DFT results

Calculations on Na₂ThF₆ in P321, #150 with r2SCAN meta-GGA yield a volume of the conventional unit cell (9 atoms) of 117.5 Å³.
With rev-vdW-DF2, we obtain for Hf3NbO8 in P-4m2 (remark: doubtful: the cell isn't fully relaxed) a volume of the conventional unit cell (Z = 1) of 130.5 Å³.
Calculations on ZrRu₂O₆ in Pnnm, #58 with r2SCAN meta-GGA yield a volume of the conventional unit cell (Z = 2) of 204.5 Å³.
With r2SCAN meta-GGA, we obtain for Y₃Ni₈ in Im3̄m, #229 a volume of the conventional unit cell of 661.3 Å³, a number of atoms in the cell of 44 and a volume per atom of 15.03 Å³.
Calculations on Ta5Mo in P2/m with HSEsol+SOC yield a volume of the conventional unit cell (Z = 1) of 103.5 Å³.
Calculations on HfZrSnS₆ in Cm, #8 with r2SCAN+rVV10+SOC yield a volume of the conventional unit cell (Z = 2) of 412.9 Å³.
Calculations on BiPtTe in P3m1, #156 with r2SCAN meta-GGA yield a volume of the conventional unit cell of 79.74 Å³ and a number of formula units Z of 1.
With DFT (PBEsol), we obtain for W₂MoO₇F₂ in C2/m, #12 a volume of the conventional unit cell of 339.1 Å³ and a number of formula units Z of 2.
Calculations on CdSe (cadmium(II) selenide) in R3m, #160 with HSE06 hybrid DFT yield a volume of the conventional unit cell (hexagonal axes) of 870.1 Å³ and a number of atoms in the cell of 30.
With SevenNet-l3i5 (machine-learned potential), we obtain for TiVO4 in P21/m a volume of the conventional unit cell of 203.3 Å³ and a number of atoms in the cell of 12.
With DFT (PBE), we obtain for Ca2TiSiO6 in Fm-3m a volume of the conventional unit cell (Z = 4) of 418.7 Å³.
With r2SCANh, we obtain for TlBi2O4Br in Amm2 a volume of the conventional unit cell (16 atoms) of 296.3 Å³ and a volume per atom of 18.52 Å³.